## YAgS2 (P3m1)
r2SCAN results
highest polar LO phonon frequency: 342 cm⁻¹

## Bi2MgPtO6 (P21/c)
r2SCAN results
highest polar LO phonon frequency: 628 cm⁻¹

## CaInGaF6 (P312)
r2SCAN results
highest polar LO phonon frequency: 513 cm⁻¹

## zirconium titanate (P21212)
r2SCAN results
highest polar LO phonon frequency: 806 cm⁻¹

## Ba2SrO3 (P-3m1)
r2SCAN results
highest polar LO phonon frequency: 427 cm⁻¹

## K4MnBr6 (R-3c)
r2SCAN+U+rVV10 and HSE06 results
highest polar LO phonon frequency: 193 cm⁻¹

## YBiSe3 (R3m)
r2SCAN and r2SCAN+rVV10 results
highest polar LO phonon frequency: 228 cm⁻¹

## BaZr3O4F6 (Fm-3m)
r2SCAN results
highest polar LO phonon frequency: 659 cm⁻¹

## CdS (R3m)
r2SCAN and r2SCAN+rVV10 results
highest polar LO phonon frequency: 301 cm⁻¹
expt.: CdS (P63mc): zone-centre LO phonon 38.2 meV

## ZnInGaSe3S (P1)
r2SCAN and r2SCAN+rVV10 results
highest polar LO phonon frequency: 352 cm⁻¹

## kotoite-type cobalt orthoborate
r2SCAN+U and HSE06 results
highest polar LO phonon frequency: 1396 cm⁻¹

## Li2MnSnS4 (Pc)
r2SCAN and HSE06 results
highest polar LO phonon frequency: 416 cm⁻¹

## 2H-silicon carbide (P63mc)
r2SCAN results
highest polar LO phonon frequency: 979 cm⁻¹
expt.: zone-centre LO phonon 968 cm⁻¹ (2H, A1, axial optic, Raman spectroscopy)

## Ba2YGaS5 (P-1)
r2SCAN and r2SCAN+rVV10 results
highest polar LO phonon frequency: 392 cm⁻¹

## SrMo2O4(AsO4)2 (P21/c)
r2SCAN results
highest polar LO phonon frequency: 1001 cm⁻¹

## KNa2BN2 (I4/mmm)
r2SCAN results
highest polar LO phonon frequency: 1766 cm⁻¹

## AgSO4·H2O (P-1)
r2SCAN and HSE06 results
highest polar LO phonon frequency: 3406 cm⁻¹

## CdCl2-type manganese(II) chloride
r2SCAN+U+rVV10 and HSE06 results
highest polar LO phonon frequency: 290 cm⁻¹

## TaOI2 (C2/m)
r2SCAN and r2SCAN+rVV10 results
highest polar LO phonon frequency: 734 cm⁻¹

## YbHCl (P4/nmm)
r2SCAN results
highest polar LO phonon frequency: 1101 cm⁻¹

## GaAl3N4 (P-43m)
r2SCAN results
highest polar LO phonon frequency: 874 cm⁻¹

## MgSc2HfS6 (R3)
r2SCAN results
highest polar LO phonon frequency: 396 cm⁻¹

## ZnBeTe2 (Cm)
r2SCAN and r2SCAN+rVV10 results
highest polar LO phonon frequency: 482 cm⁻¹

## Cs2Pt3USe6 (Fmmm)
r2SCAN+rVV10 and PBEsol+U results
highest polar LO phonon frequency: 240 cm⁻¹

## AgInF4 (P21/c)
r2SCAN results
highest polar LO phonon frequency: 555 cm⁻¹

## Mo3Se2S4 (P-6m2)
r2SCAN and r2SCAN+rVV10 results
highest polar LO phonon frequency: 465 cm⁻¹